tetragonal CaZr2MoIn2 (space group P4/mmm), spin-orbit: if heavy by isotropic Eliashberg theory in r2SCAN -> superconducting temperature by isotropic Eliashberg theory in r2SCAN, with any correction for spin-orbit coupling 1.3 K
cubic YPd3S4 (space group Pm-3n), spin-orbit: if heavy by isotropic Eliashberg theory in r2SCAN -> superconducting temperature by isotropic Eliashberg theory in r2SCAN, with any correction for spin-orbit coupling 1.9 K
rhombohedral CaYIr3Ga (space group R3m), spin-orbit: if heavy by Eliashberg theory (on r2SCAN's linear response, with PBEsol's spin-orbit correction) -> superconducting temperature by isotropic Eliashberg theory in r2SCAN, with any correction for spin-orbit coupling 7.7 K, superconducting temperature by anisotropic Eliashberg theory in r2SCAN, with any correction for spin-orbit coupling 8.2 K, electron-phonon coupling λ 1.05, logarithmic mean energy of the phonons that couple 10.2 meV, Sommerfeld coefficient γ in r2SCAN, with any correction for spin-orbit coupling 26.54 mJ/(mol K²), London penetration depth without defects in r2SCAN, with any correction for spin-orbit coupling 100 nm
CuAl2Se4 (space group I-4), spin-orbit: if heavy by isotropic Eliashberg theory in r2SCAN -> superconducting temperature by isotropic Eliashberg theory in r2SCAN, with any correction for spin-orbit coupling 1.1 K
orthorhombic NiGe by isotropic Eliashberg theory in r2SCAN -> superconducting temperature by isotropic Eliashberg theory in r2SCAN, with any correction for spin-orbit coupling 0.0 K
orthorhombic YTc4Si2 (space group Cmmm), spin-orbit: if heavy by isotropic Eliashberg theory in r2SCAN -> superconducting temperature by isotropic Eliashberg theory in r2SCAN, with any correction for spin-orbit coupling 7.5 K